DFT results

NaMg2 (Cmcm) by r2SCAN -> density of electronic states g(E) within roughly 0.4 eV on either side of the Fermi level 0.422 states/eV per atom, ΔH_mix from the P63/mmc end members Na and Mg 100.7 meV/atom
trigonal WMoSTe3 (P3m1), Se incorporated on the Te sublattice (site 1 of 3), 1 in 12 by PBE (remark: doubtful: it includes the strain energy of another functional's geometry) -> energy of substitution -0.75 eV
orthorhombic NaClO4 (Cmcm) by PBE -> net magnetization 0.00 μB per atom
half-Heusler LiMgAs by GW (G0W0@PBEsol) -> calculated minimum vertical band gap 2.606 eV
RbMn3CrO8 (P-3m1) by r²SCAN+rVV10 -> K0 59 GPa
cubic TaOsSb (F-43m) by r2SCAN -> ΔEf -0.34 eV/atom
monoclinic La2CuSnO6 (P2_1/c), element: Cu by PBEsol+U+V (U and V by linear response) -> highest PBEsol+U+V on-site magnetic moment 0.69 Bohr magnetons
hexagonal Laves phase MgIr2 by PBE -> ΔEf -0.28 eV/atom
cubic InBi3 (Im-3m) by r2SCAN -> atomic volume 32.7 A^3/atom
rhombohedral CaGa2As2 (R-3m), temperature: 300, grain: 50 by Boltzmann equation in PET-MAD, on a structure that the potential relaxed and DFT didn't -> coherence (tunnelling) conductivity normalised to total κL at 300 K (BTE, MLIP force constants) 2 %, proportion of heat-carrying phonon scattering due to 4-phonon interactions at 300 K (Peierls-Boltzmann equation, machine-learning force field) 7 %, phonon MFP at 50% of cumulative κL at 300 K from the Boltzmann transport equation with an MLIP 26.7 nm, orientationally averaged lattice thermal conductivity κ_lat with grain-boundary scattering (d = 50 nm, T = 300 K, ML potential, BTE) 4.31 W/mK
hexagonal TiNbCo6 (P-6m2) by SevenNet-l3i5 (machine-learned potential) -> lowest zone-center optical phonon frequency (negative if imaginary) 80.03 cm-1
trigonal ordered AlP0.5As0.5 (P3m1), +1.5% uniaxial strain along [11-20] by LDA -> static dielectric constant κ 11.0
monoclinic CaMn2AsP (P2_1/m) by HSE06 -> calculated min. direct gap 0.86 eV
zinc-blende BeSe (F-43m) by GW (G0W0@PBE) -> calculated minimum vertical band gap 5.837 eV [expt.: smallest direct gap = 5.5 eV (zincblende, direct gap at zone centre)]
(100)-oriented orthorhombic IrSbTe surface (Pca2_1), 12.8 Å film by HSE06@PBE -> calculated VBM–CBM gap 0.62 eV
trigonal Ba2MnRhO6 (P-3m1) by r²SCAN+U -> D_calc 6.22 g/cm³, ΔE vs. competing phases 35 meV/atom
tetragonal Lu2ScIr3 (P4/mmm) by r2SCAN -> D_calc 15.04 g/cm³, crystal binding energy relative to isolated atoms 6.72 eV/atom, electronic density of states at the Fermi level N(EF) 0.293 per eV per atom
rhombohedral Au3SBr (R3m) by HSE06+D3 -> calculated VBM–CBM gap 2.90 eV
K3ScV2O8 (P-3m1) by r²SCAN+rVV10 -> G 36 GPa, E-modulus 90 GPa
antiperovskite La3SnC by r²SCAN with the coupling to phonons -> γ (r2SCAN) 10.17 mJ/(mol K²)
Sr2C6(CO3)Cl2 (Amm2) by r²SCAN+rVV10 -> D_calc 2.83 g/cm³, ΔE vs. competing phases 70 meV/atom, crystal binding energy relative to isolated atoms 6.39 eV/atom
YCuOSe (P4/nmm) by r²SCAN+rVV10 -> minimum optical vibrational frequency 62 cm-1, ω_max(Γ) with LO–TO splitting 586 cm-1, combined spectral width of the hyperbolic regions 260 cm-1
hexagonal LaPd5 (P6/mmm) by r2SCAN -> D_calc 10.07 g/cm³, ΔE vs. competing phases -36 meV/atom, crystal binding energy relative to isolated atoms 4.67 eV/atom, electronic density of states at the Fermi level N(EF) 0.99 per eV per atom
hexagonal ordered MoAs0.5P0.5 (P-6m2) by PBE -> atomic volume 15.4 A^3/atom
CaGeN2 (R-3m) by PBEsol -> harmonic average of the effective mass of holes over crystal directions 0.819 mₑ
rocksalt KCl (Fm-3m), at 4 GPa by LDA -> harmonic average of the effective mass of holes over crystal directions 1.152 mₑ
ZrCoOsGa (F-43m) by r2SCAN -> atomic volume 14.8 A^3/atom
cubic Tl2PtCl6 (Fm-3m) by r²SCAN+rVV10 -> calculated VBM–CBM gap 1.67 eV
rhombohedral CsAsS2 (R3m) by r2SCAN -> D_calc 2.90 g/cm³, ΔE vs. competing phases 79 meV/atom, crystal binding energy relative to isolated atoms 3.09 eV/atom
tetragonal Rh3Zn (I4/mmm) by r²SCAN, for the best-conducting or the mean polarisation -> lowest plasmon energy for the electric field along the most conductive direction or averaged over directions 22.92 eV
rhombohedral ordered InP0.75As0.25 (R3m) by PBEsol -> modulus of rigidity (Hill average) 30.85 GPa, Hill Young's modulus EH 79.70 GPa, single-crystal elastic constant C11 111.7 GPa, single-crystal elastic constant C12 43.08 GPa, single-crystal elastic constant C13 36.17 GPa
monoclinic Ho2Sb5 (P2_1/m) by r²SCAN+rVV10 (remark: 4f moments left out) -> net magnetization 0.00 μB per atom